First-principles data

We ran DFT (r2SCAN) on monoclinic Li2ErSbS4 [P2/m] and found that its electron density of states mass is 1.3 m_e, its effective density of conduction states at 300 K is 3.9e+19 per cm³, its distance to the next conduction band is 0.18 eV, its hole mass is 0.39 m_e, its hole density of states mass is 0.50 m_e and its effective density of valence states at 300 K is 8.9e+18 per cm³.

When MgAl2Si6O16 [P1] is calculated with DFT (r2SCAN), the electron density of states mass is 0.55 m_e, the effective density of conduction states at 300 K is 1e+19 per cm³, the distance to the next conduction band is 2.05 eV, the hole mass is 22 m_e, the hole density of states mass is 16 m_e and the effective density of valence states at 300 K is 1.6e+21 per cm³.

We ran DFT (r2SCAN) on orthorhombic CaYAl3O7 [Cmm2] and found that its electron density of states mass is 0.50 m_e, its effective density of conduction states at 300 K is 8.9e+18 per cm³, its distance to the next conduction band is 0.91 eV, its hole mass is 6.5 m_e, its hole density of states mass is 8.3 m_e and its effective density of valence states at 300 K is 6e+20 per cm³.

When C16H12B2Mn2O6 [P21/c] is calculated with r²SCAN+rVV10, the electron density of states mass is 12 m_e, the effective density of conduction states at 300 K is 1e+21 per cm³, the distance to the next conduction band is 0.00 eV, the hole density of states mass is 28 m_e, the effective density of valence states at 300 K is 3.7e+21 per cm³ and the distance to the next valence band is 0.00 eV.

When monoclinic NdDy2In3Se6 [C2/m] is calculated with r²SCAN+rVV10, the electron density of states mass is 2.4 m_e, the effective density of conduction states at 300 K is 9.4e+19 per cm³, the distance to the next conduction band is 0.21 eV, the hole mass is 0.23 m_e, the hole density of states mass is 0.25 m_e and the effective density of valence states at 300 K is 3.1e+18 per cm³.

When orthorhombic EuBe2(BO3)2 [Fddd] is calculated with DFT (r2SCAN), the electron density of states mass is 0.32 m_e, the effective density of conduction states at 300 K is 4.5e+18 per cm³, the distance to the next conduction band of its spin is 0.37 eV, the distance to the conduction bottom of the other spin is 0.32 eV, the hole density of states mass is 45 m_e and the effective density of valence states at 300 K is 7.7e+21 per cm³.

When cubic perovskite RbCaF3 is calculated with DFT (r2SCAN), the electron density of states mass is 0.51 m_e, the effective density of conduction states at 300 K is 9.2e+18 per cm³, the distance to the next conduction band is 2.18 eV, the hole mass is 5.2 m_e, the hole density of states mass is 17 m_e and the effective density of valence states at 300 K is 1.8e+21 per cm³.

When trigonal KCaRhCl6 [P-31c] is calculated with r²SCAN+rVV10, the electron density of states mass is 23 m_e, the effective density of conduction states at 300 K is 2.7e+21 per cm³, the distance to the next conduction band is 0.00 eV, the hole mass is 7.3 m_e, the hole density of states mass is 17 m_e and the effective density of valence states at 300 K is 1.7e+21 per cm³.

When trigonal Ba6Ru3O12Cl2 [P-3m1] is calculated with DFT (r2SCAN), the electron density of states mass is 8.4 m_e, the effective density of conduction states at 300 K is 6.1e+20 per cm³, the distance to the next conduction band of its spin is 0.02 eV, the hole mass is 29 m_e, the hole density of states mass is 9.4 m_e and the effective density of valence states at 300 K is 7.2e+20 per cm³.

When trigonal CsNaWF6 [P-31c] is calculated with r²SCAN+U, the electron density of states mass is 19 m_e, the effective density of conduction states at 300 K is 2.1e+21 per cm³, the distance to the next conduction band of its spin is 0.00 eV, the distance to the conduction bottom of the other spin is 0.95 eV, the hole density of states mass is 24 m_e and the effective density of valence states at 300 K is 3e+21 per cm³.

We ran r²SCAN+rVV10 on monoclinic Hg3Te2IBr [C2/m] and found that its electron density of states mass is 0.73 m_e, its effective density of conduction states at 300 K is 1.6e+19 per cm³, its distance to the next conduction band is 0.06 eV, its hole mass is 1.4 m_e, its hole density of states mass is 1.7 m_e and its effective density of valence states at 300 K is 5.8e+19 per cm³.

We ran DFT (r2SCAN) on Rb4NaNp3O12 [Im-3m] and found that its electron density of states mass is 24 m_e, its effective density of conduction states at 300 K is 2.9e+21 per cm³, its distance to the next conduction band of its spin is 0.47 eV, its hole density of states mass is 26 m_e, its effective density of valence states at 300 K is 3.3e+21 per cm³ and its distance to the next valence band of its spin is 0.66 eV.

When cubic Ru2CrSn [Fm-3m] is calculated with hybrid DFT (HSE06), the electron density of states mass is 2.5 m_e, the effective density of conduction states at 300 K is 9.6e+19 per cm³, the hole mass is 0.41 m_e, the hole density of states mass is 0.40 m_e and the effective density of valence states at 300 K is 6.4e+18 per cm³.

When orthorhombic CdNpO4 [Cmmm] is calculated with DFT (r2SCAN), the electron density of states mass is 4.3 m_e, the effective density of conduction states at 300 K is 2.2e+20 per cm³, the distance to the next conduction band of its spin is 0.05 eV, the hole density of states mass is 24 m_e, the effective density of valence states at 300 K is 2.9e+21 per cm³ and the distance to the next valence band of its spin is 0.67 eV.

We ran r²SCAN+rVV10 on triclinic C32H22CuN8O4S4 [P1] and found that its electron density of states mass is 3.7 m_e, its effective density of conduction states at 300 K is 1.8e+20 per cm³, its distance to the next conduction band of its spin is 0.06 eV, its distance to the conduction bottom of the other spin is 0.10 eV, its hole mass is 14 m_e and its hole density of states mass is 5.4 m_e.

We ran r²SCAN+rVV10 on monoclinic Tl2ZrSeS2 [P21/m] and found that its electron density of states mass is 2.4 m_e, its effective density of conduction states at 300 K is 9.1e+19 per cm³, its distance to the next conduction band is 0.16 eV, its hole mass is 0.39 m_e, its hole density of states mass is 0.55 m_e and its effective density of valence states at 300 K is 1e+19 per cm³.